crystal, space group, system, theory, SCPH atomic volume at room temperature using a machine learning interatomic potential [A^3/atom]
BaPdH3, Pm-3m, temperature: 300, "PET-OMAD, anharmonic (SCPH), at 300 K, on a structure that the potential relaxed and DFT didn't", 12.53
PbCdF4, P4/mmm, temperature: 300, "PET-OMAD, anharmonic (SCPH), at 300 K (on a structure that the potential relaxed and DFT didn't)", 15.28